Simulation summary

* orthorhombic VNb [Cmmm]: PET-OMAD-S (machine-learned potential) cell volume (Z = 2) 61.29 Å³
* rhombohedral Cs₂RbWO₃F₃ [R3]: DFT-PBEsol (remark: doubtful: the cells may differ in a second way, such as a distortion that only some of them made, so their differences needn't come from the stated change) cell volume (hexagonal axes, Z = 3) 594.2 Å³
* hexagonal RuMo [P6̄m2]: DFT (r2SCAN) cell volume (2 atoms) 29.17 Å³, volume per atom 14.58 Å³
* tetragonal In₄GaAl₃As₈ [P4̄m2]: DFT (r2SCAN) cell volume 407.9 Å³, number of atoms in the cell 16, volume per atom 25.49 Å³
* monoclinic Cd₂Si₂As₃N [C2]: DFT-PBEsol cell volume (16 atoms) 320.2 Å³, volume per atom 20.01 Å³
* orthorhombic Sr₃Ir₂Ge₂ [Pbcm]: DFT (r2SCAN) cell volume (Z = 4) 676.5 Å³
* tetragonal TbNi₄P₂ [P4₂/mnm]: DFT-PBE cell volume (14 atoms) 181.6 Å³, volume per atom 12.97 Å³
* trigonal NiCuAl₃ [P3m1]: DFT-PBE cell volume (5 atoms) 72.20 Å³, volume per atom 14.44 Å³
* monoclinic Sn₅Ge₃O₈ [Cm]: rVV10 cell volume 568.9 Å³, number of formula units Z 2
* tetragonal Pt₆AlGe [I4̄2m]: DFT (r2SCAN) cell volume (16 atoms) 240.3 Å³
* orthorhombic Rb₂K₃AgO₂Te [Pmm2]: MACE-MPA-0 (machine-learned potential) cell volume 292.3 Å³, number of atoms in the cell 9
* orthorhombic Sc₂TiPd₃ [Cmmm]: DFT-PBEsol cell volume (12 atoms) 202.0 Å³